Calculated properties

With r²SCAN+rVV10, we obtain for C6H10CdCl4N2 (space group P21/c) a volume of the conventional unit cell of 552.9 Å³ and a number of formula units Z of 2.
Calculations on Pd4Te (space group P-421c) with r2SCAN yield a conventional cell volume of 171.7 Å³ and a number of atoms in the cell of 10.
Calculations on AlGaIn2AsP3 (space group Cm, No. 8) with MACE-MPA-0+D3(BJ) (machine-learned potential) yield a unit-cell volume of 376.8 Å³ and a number of formula units Z of 2.
Calculations on Nb4NiB (space group P4/mcc) with r²SCAN+rVV10 yield a unit cell volume of 174.2 Å³ and a number of atoms in the cell of 12.
With r2SCAN, we obtain for Pd2Se3 (space group Pmmn, No. 59) a unit cell volume of 249.1 Å³, a number of formula units Z of 2 and a volume per atom of 24.91 Å³.
With PBE+D3(BJ), we obtain for WMoSe4 (space group P-6m2, No. 187) a unit cell volume of 120.7 Å³, a number of formula units Z of 1 and a volume per atom of 20.11 Å³.
Calculations on MoMg3N4 (space group Pmn2_1, No. 31) with r2SCAN yield a unit cell volume of 204.5 Å³ and a number of formula units Z of 2.
Calculations on Au9CrSc2 (space group P4/mmm, No. 123) with PBEsol yield a cell volume V of 207.9 Å³ and a number of formula units Z of 1.
With vdW-DF2, we obtain for Sr3Ni2O5 (space group Immm) a conventional cell volume (20 atoms) of 297.8 Å³.
With SevenNet-0 (machine-learned potential), we obtain for B2 TiCu (space group Pm-3m) a cell volume of 29.21 Å³, a number of atoms in the cell of 2 and a volume per atom of 14.60 Å³.
Calculations on Be4Te3O (space group P-43m, No. 215) with SCAN+rVV10 yield a unit cell volume (8 atoms) of 139.9 Å³ and a volume per atom of 17.49 Å³.
With r2SCAN, we obtain for Cr3CaCs4Br12 (space group Im-3, No. 204) a unit-cell volume of 1298 Å³ and a number of formula units Z of 2.
Calculations on Be5Lu (space group P6/mmm, No. 191) with r2SCAN yield a unit cell volume (6 atoms) of 66.18 Å³ and a volume per atom of 11.03 Å³.
With r2SCAN, we obtain for RuNiBa2Te6 (space group P-6m2, No. 187) a volume of the unit cell of 299.5 Å³ and a number of atoms in the cell of 10.
With PET-MAD-S 1.6 (machine-learned potential), we obtain for HfGa2F8 (space group C2/m) a cell volume V of 306.4 Å³, a number of atoms in the cell of 22 and a volume per atom of 13.93 Å³.
With LDA, we obtain for PbCdSe2 (space group P-4m2, No. 115) a conventional cell volume of 128.3 Å³, a number of formula units Z of 1 and a volume per atom of 32.08 Å³.
With r²SCAN+SOC, we obtain for Zn2SnTl2Te4 (space group C2/m, No. 12) a unit-cell volume of 576.3 Å³ and a number of formula units Z of 2.
With r2SCAN, we obtain for TlY(C2O4)2·4H2O (space group I41/a) a volume of the unit cell of 1200 Å³, a number of formula units Z of 4 and a volume per atom of 11.54 Å³.
Calculations on GaSb with MS2 yield a cell volume V of 228.2 Å³ and a number of formula units Z of 4.
With r²SCAN+U, we obtain for double perovskite IrFeLa2O6 a cell volume (Z = 2) of 249.2 Å³.
With PBE, we obtain for Ti2SnSrSe6 (space group P4/mmm, No. 123) a cell volume of 251.5 Å³, a number of atoms in the cell of 10 and a volume per atom of 25.15 Å³.
With r2SCAN, we obtain for O3-NaRhO2 (space group R-3m) a unit cell volume (hexagonal axes, 12 atoms) of 130.0 Å³ and a volume per atom of 10.83 Å³.
With r²SCAN+rVV10, we obtain for Cu3Bi2YO4Cl (space group P4mm, No. 99) a unit-cell volume (Z = 2) of 342.5 Å³ and a volume per atom of 15.57 Å³.
Calculations on CaAgO2 (space group C2/m) with PBEsol yield a unit cell volume (16 atoms) of 210.2 Å³.